Simulation summary

Compound, Space group, Theory, Formation energy [eV per atom], experimental value
MnB, Cmcm, PBE, -0.48, "MnB (orthorhombic, Pnma): formation enthalpy -75.3 kJ/mol (298.15 K)"